{"compound": "La₆SiC₂I₆", "space_group": "C2/m", "method": "SevenNet-l3i5+D3(BJ) (machine-learned potential)", "bulk modulus [GPa]": 27}
{"compound": "Zr4AuGa", "space_group": "P4/mcc", "method": "DFT-r2SCAN", "width of hyperbolic range [eV]": 0.00, "mean interband ε2 from 800 to 2500 nm": 42}
{"compound": "Cs₂PuI₆", "space_group": "Fm3̄m", "method": "r2SCAN+U", "computed least direct gap [eV]": 0.77, "computed band gap with spin-orbit coupling [eV]": 0.72}
{"compound": "CoCu₃Al₆", "space_group": "P3m1", "system": "(112̄0) slab, 4.1 Å film", "method": "DFT-PBEsol", "density of states within about 0.2 eV of the Fermi level [states/eV per atom]": 0.571}
{"compound": "Zr₂TiSnO₈", "space_group": "P2", "method": "DFT-r2SCAN", "elastic constant (C11) [GPa]": 302, "elastic constant (C12) [GPa]": 168, "elastic constant (C13) [GPa]": 170, "elastic constant (C22) [GPa]": 251, "elastic constant (C23) [GPa]": 97.3, "elastic constant (C33) [GPa]": 319}
{"compound": "MnAl₂", "space_group": "Pnma", "method": "DFT-r2SCAN", "permittivity at 633 nm (ε1)": 3.9, "permittivity at 633 nm (ε2)": 25}
{"compound": "ordered SnS₀.₂₅Se₀.₅Te₀.₂₅", "space_group": "R3m", "method": "DFT-r2SCAN", "remark": "doubtful: the gap is so narrow that the bands may be inverted", "hole mass (harmonic mean over directions) [m_e]": 0.300}
{"compound": "ZrNb2Sn", "space_group": "Cmcm", "method": "DFT-r2SCAN", "interband ε2 (0.5 eV)": 70, "interband ε2 (0.75 eV)": 45, "interband ε2 (1 eV)": 30, "interband ε2 (1.25 eV)": 25, "interband ε2 (1.5 eV)": 27, "interband ε2 (2 eV)": 23}
{"compound": "ordered Ga₀.₅Al₀.₅Sb", "space_group": "R3m", "method": "r2SCAN+rVV10", "lattice thermal conductivity in its best direction at 300 K by the Boltzmann equation in r2SCAN [W/(m K)]": 41.33}
{"compound": "Ag2InAlTe4", "space_group": "I-4", "method": "r2SCAN+SOC", "remark": "The undoped crystal's own electrons and holes change the coefficient by 10 μV/K or more up to 10¹⁸ per cm³ at 900 K, and the second set's often at heavier doping and lower temperature too. Those values hang on the gap, and on giving electrons and holes the same relaxation time. r2SCAN usually makes a gap too narrow. HSE06 gives these bands a gap of 1.32 eV", "undoped conductivity over relaxation time (600 K) [×10¹⁸ per Ω m s]": 0.00031, "undoped conductivity over relaxation time (900 K) [×10¹⁸ per Ω m s]": 0.012}
{"compound": "YIrAl4", "space_group": "Pmma", "method": "DFT-r2SCAN", "permittivity at 633 nm (ε1)": 4.4, "permittivity at 633 nm (ε2)": 33}
{"compound": "Ca₂Mg(BO₃)₂", "space_group": "R3̄m", "method": "DFT-r2SCAN", "hole mass (in the ab plane) [m_e]": 0.88, "hole mass (along c) [m_e]": 5.7}
{"compound": "BaAu₆Sn₂", "space_group": "P4/mmm", "method": "DFT-r2SCAN", "nearest neighbours (Au–Sn) [Å]": 2.75, "nearest neighbours (Au–Au) [Å]": 2.89, "nearest neighbours (Ba–Au) [Å]": 3.67}
{"compound": "GdNi₂B₂C", "space_group": "I4/mmm", "method": "DFT-PBEsol", "current weighted mean free path at 300 K [nm]": 5.2, "currents spin polarisation towards the majority [%]": 14}
{"compound": "ordered Mg₀.₅Zn₀.₅SiAs₂", "space_group": "I4̄", "system": "holes", "method": "HSE06+SOC", "Seebeck coefficient at 300 K (doping 1e+18 per cm³) [μV/K]": 392, "Seebeck coefficient at 300 K (doping 1e+19 per cm³) [μV/K]": 220, "Seebeck coefficient at 300 K (doping 1e+20 per cm³) [μV/K]": 116, "Seebeck coefficient at 300 K (doping 1e+21 per cm³) [μV/K]": 47}
{"compound": "bixbyite Sc₂O₃", "system": "Mg-Mg pair (Mg_Sc–Mg_Sc)", "method": "DFT-r2SCAN", "remark": "the host may rearrange around Mg_Sc–Mg_Sc(+1)", "transition level above valence band (+1/0) [eV]": 0.04}
{"compound": "Ti₂Zn₂Al", "space_group": "Cmmm", "system": "(1 0 0) slab", "method": "DFT-r2SCAN", "work function [eV]": 4.45}
{"compound": "ordered Hg₀.₂₅Cd₀.₇₅Cl₂", "space_group": "R3̄m", "system": "native Cl interstitial (Clᵢ)", "method": "r2SCAN+rVV10 with HSE06 band edges", "zero phonon line (hole capture at charge -1) [eV]": 2.03, "classical barrier to nonradiative capture (hole capture at charge -1) [eV]": 0.15}
{"compound": "Ru₂Zn₆Ga", "space_group": "C2/m", "method": "DFT-r2SCAN", "volume [Å³/atom]": 13.8}
{"compound": "TaCoGa5", "space_group": "P4/mmm", "method": "DFT-r2SCAN", "states at Fermi level with spin-orbit coupling [per eV per atom]": 0.36}
{"compound": "tetragonal perovskite SrSnO₃", "system": "electrons", "method": "HSE06+SOC", "Seebeck coefficient at 300 K (doping 1e+18 per cm³) [μV/K]": -337, "Seebeck coefficient at 300 K (doping 1e+19 per cm³) [μV/K]": -154, "Seebeck coefficient at 300 K (doping 1e+20 per cm³) [μV/K]": -42}
{"compound": "double perovskite Ba₂InSbO₆", "system": "substitutional Sn on the In site (Sn_In), in the growth that favours it most", "method": "r2SCAN with HSE06 band edges", "remark": "Its formation energy is below zero at every Fermi level, so either the crystal takes up this defect in bulk, or a competing phase that would limit it isn't listed", "formation energy with Fermi level at valence band top (charge +1) [eV]": -2.77, "formation energy with Fermi level at valence band top (charge 0) [eV]": -0.17}
{"compound": "La9Fe2Sn3", "space_group": "P-3m1", "method": "DFT-r2SCAN", "density of states within about 0.4 eV of the Fermi level [states/eV per atom]": 0.716}
{"compound": "Sc₆FeBi₂", "space_group": "P6̄2m", "method": "DFT-r2SCAN", "resistivity times mean free path along worst axis [×10⁻¹⁶ Ω m²]": 38.7, "spin polarisation of current [%]": 31}